Calculated properties

crystal; symmetry; theory; result
InGaN₂; R3m, rhombohedral; GFN1-xTB (tight binding); unit cell volume (hexagonal axes, 12 atoms) 179.3 Å³
GaGe₂Sb; I4̄2d, tetragonal; PBEsol; "volume of the unit cell 413.9 Å³; number of formula units Z 4"
Cs4PI; R-3m; HSE06; unit-cell volume (hexagonal axes, 18 atoms) 1039 Å³
SrAlAgSn2; I-4m2; PBEsol+D3(BJ); "cell volume 240.4 Å³; number of formula units Z 2"
Ga₃AlBAs₅; Imm2, orthorhombic; PET-MAD-S 1.6 (machine-learned potential); "cell volume V 416.9 Å³; number of formula units Z 2; volume per atom 20.84 Å³"
Co₂PdPtNi₈; C2/m, monoclinic; PBEsol; "unit cell volume (Z = 2) 269.3 Å³; volume per atom 11.22 Å³"
IrNi₂Pt₂Al₅; Cm, monoclinic; MACE-MPA-0 (machine-learned potential); "volume of the unit cell 296.7 Å³; number of formula units Z 2"
Ga₃Al₂As₅; Imm2, orthorhombic; PBEsol; "unit cell volume 454.8 Å³; number of atoms in the cell 20"
CaAg₂Au₄Ge; R3̄m, rhombohedral; r²SCAN; volume of the unit cell (hexagonal axes, 24 atoms) 453.1 Å³
Ca₂ZrPbO₆; Fm3̄m, cubic; PBEsol; volume of the conventional unit cell (40 atoms) 564.7 Å³
TiP; R3m; AM05; "volume of the unit cell (hexagonal axes) 179.7 Å³; number of atoms in the cell 12"
niobium(IV) bromide; C2/m, monoclinic; PBE; volume of the unit cell (20 atoms) 735.8 Å³
rock-salt PbSe; Fm-3m; r²SCAN+rVV10; "cell volume (8 atoms) 231.4 Å³; volume per atom 28.92 Å³"
Ti7As; I4/mmm; PET-MAD-S 1.6 (machine-learned potential); "unit cell volume 263.9 Å³; number of atoms in the cell 16; volume per atom 16.49 Å³"
HfZrTiSi₄SbSe; Pmm2, orthorhombic; r²SCAN; volume of the unit cell (Z = 2) 325.6 Å³
KAuBr₃; I4/mmm, tetragonal; r²SCAN+rVV10; volume of the conventional unit cell (20 atoms) 636.8 Å³
Sc2As; P4/nmm; PBEsol; "cell volume V 115.3 Å³; number of atoms in the cell 6"
Ce₃PtIn₁₁; P4/mmm, tetragonal; r²SCAN; volume of the unit cell (15 atoms) 376.4 Å³
PbSn; I4̄m2, tetragonal; PBE; "unit cell volume 122.6 Å³; number of atoms in the cell 4"
Ta₃Co₇MoAl; P3m1, trigonal; PBEsol; "cell volume 150.2 Å³; number of formula units Z 1"
TaSi₄C₅; P3m1, trigonal; r²SCAN; "conventional cell volume 111.1 Å³; number of atoms in the cell 10; volume per atom 11.11 Å³"
lead diselenide; P3̄m1, trigonal; vdW-DF3-opt2; conventional cell volume (Z = 1) 78.84 Å³
Li3TaTe4; P-43m; PET-OMat-S (machine-learned potential); unit cell volume (Z = 1) 295.7 Å³
Ce2SeBr2; R-3m; r²SCAN+rVV10; conventional cell volume (hexagonal axes, Z = 3) 461.7 Å³
HfTiSe₄; P2/m, monoclinic; r²SCAN+rVV10; "cell volume 142.0 Å³; number of formula units Z 1; volume per atom 23.66 Å³"
L21 ScAu₂Al; -; r²SCAN; "unit-cell volume 281.0 Å³; number of formula units Z 4"
K3BaW4O12; Im-3m; r²SCAN; unit-cell volume (40 atoms) 494.8 Å³
Zn₂MoO₄(SeO₃); P2₁, monoclinic; vdW-DF-cx; unit cell volume (22 atoms) 304.3 Å³
CoCrF₇; P1, triclinic; r²SCAN+U+rVV10; conventional cell volume (27 atoms) 388.5 Å³
Sc3AuZn3Si2; P-62m; LDA; "cell volume V 144.5 Å³; number of formula units Z 1"
Tl₅CrCl₈; Cmmm, orthorhombic; r²SCAN+U+rVV10; unit cell volume (28 atoms) 961.5 Å³
Ni2CuAl; I4/mmm; r²SCAN; "unit cell volume 90.00 Å³; number of atoms in the cell 8; volume per atom 11.25 Å³"